Simulation summary

We ran r2SCAN on EuCo2Ga3 (Cmcm) and found that its absorption of a small sphere in water (400 to 700 nm) is 15 μm²/μm³ and its absorption of a small sphere in water (700 to 1350 nm) is 4.9 μm²/μm³.
When NiTeSe3 (C2/m) is calculated with r2SCAN, the states at the Fermi level is 0.43 per eV per atom.
We ran r2SCAN on Ti2VMo6 (C2/m) and found that its electrons per atom (filled shells, Ti 3d) is 2.8, its band centre from the Fermi level (filled shells, Ti 3d) is -1.61 eV, its electrons per atom (filled shells, V 3d) is 3.8, its band centre from the Fermi level (filled shells, V 3d) is -1.53 eV, its electrons per atom (filled shells, Mo 4d) is 5.3 and its band centre from the Fermi level (filled shells, Mo 4d) is -2.31 eV.
When LuMoO4Cl (P-1) is calculated with r2SCAN, the shear modulus is 28.5 GPa, the Young's modulus is 75.9 GPa, the Poisson ratio is 0.33, the density is 5.26 g/cm³, the hydrostatic bulk modulus is 71.7 GPa and the universal anisotropy index is 1.9.
When GdNiBi (F-43m) is calculated with r2SCAN, the shear modulus is 51.8 GPa, the Young's modulus is 129 GPa, the Poisson ratio is 0.25, the density is 10.3 g/cm³, the hydrostatic bulk modulus is 85.4 GPa and the universal anisotropy index is 0.36.
When Tl2HgGeTe4 (I-42m) is calculated with r²SCAN+rVV10, the vibrational free energy (50 K) is 12 meV/atom, the vibrational free energy (200 K) is -38 meV/atom, the vibrational free energy (298 K) is -89 meV/atom, the vibrational free energy (600 K) is -288 meV/atom and the vibrational free energy (1000 K) is -613 meV/atom.
When a Cd vacancy defect in CdGa4P4S (R3m) (in the growth that favours it most) is calculated with r²SCAN with HSE06 band edges (remark: further charges may be stable), the formation energy with Fermi level at valence band top (charge -1) is 2.26 eV and the formation energy with Fermi level at valence band top (charge -2) is 3.05 eV.
When Nb2CBi2 (R-3m) is calculated with r²SCAN+rVV10, the net magnetic moment is 0.0 μB/atom.
We ran r2SCAN on Y4Rh9Ga5 (R-3m) and found that its states at the Fermi level per eV per atom of its element (Y 4d) is 0.52, its states at the Fermi level per eV per atom of its element (Rh 4d) is 0.42, its states at the Fermi level per eV per atom of its element (Ga 4s) is 0.031 and its states at the Fermi level per eV per atom of its element (Ga 4p) is 0.31.
We ran optB88-vdW on a neutral Sr vacancy defect in SrSe2 (C2/c) (24-atom cell) and found that its calculated widest gap near the Fermi level is 0.712 eV and its calculated gap between filled and empty levels is 0.000 eV.
When CsCa(CO3)2 (C2/c) is calculated with HSE06, the calculated gap of one spin is 7.55 eV.
We ran r2SCAN on LaGa2AlSb4 (C2/m) (remark: without LO-TO splitting) and found that its highest zone-center phonon frequency is 244 cm-1.